Crystal, Symmetry, Theory, Energy above hull [meV/atom], Cohesive energy [eV/atom], States at Fermi level [per eV per atom], Unenhanced Sommerfeld coefficient [mJ/(mol K²)], Density [g/cm³], Formation energy with spin-orbit coupling [eV/atom]
Ti4Ir7Sn6, No. 229, r2SCAN, 288, 5.53, 0.36, 14.6, 12.49, -0.325
Mg2Pd8Bi, No. 71, r2SCAN, 85, 3.85, 0.33, 8.6, 10.04, -0.327